Computed values

At the r²SCAN+rVV10 level, LiFeI4 in P2/m (remark: another spin order may be lower) shows a total magnetization of 5.00 μB per formula unit.

At the r2SCAN meta-GGA level, VCo2Pt3 in Cmmm shows a total magnetization of 2.97 μB per formula unit.

At the HSE06 hybrid DFT level, the lithium magnesium silicide LiMg2Si in Fm-3m, cubic shows a total magnetization of 0.00 μB per formula unit.

According to DFT (PBEsol), Sr2Cu2CoO2S2 in I4/mmm, tetragonal (remark: other calculations of this phase find no net moment) has a total magnetization of 1.85 μB per formula unit.

At the r²SCAN+rVV10 level, ThP2 in Fm-3m (remark: the magnetic order is undecided) shows a total magnetization of 0.00 μB per formula unit.

At the r2SCAN meta-GGA level, intermetallic Co3Rh5 in R-3m, rhombohedral shows a total magnetization of 2.94 μB per formula unit.

According to r²SCAN+rVV10, the magnesium titanium nitride MgTi4N5 in Immm, orthorhombic has a total magnetization of 0.00 μB per formula unit.

At the WC level, intermetallic MnCo in P4/mmm, tetragonal (remark: other calculations of this phase find no net moment) shows a total magnetization of 0.75 μB per formula unit.

According to r²SCAN+rVV10, the potassium platinum bromide K2PtBr4 in P4/mmm, tetragonal has a total magnetization of 0.00 μB per formula unit.

At the DFT (PBEsol) level, the barium strontium ruthenium selenide Ba2SrRuSe6 in R-3, rhombohedral (remark: another spin order may be lower) shows a total magnetization of 2.13 μB per formula unit.

At the r2SCAN meta-GGA level, MnGa in Pnma shows a total magnetization of 0.00 μB per formula unit.

At the r2SCAN meta-GGA level, intermetallic V7Co6 in R-3m, rhombohedral shows a total magnetization of 0.00 μB per formula unit.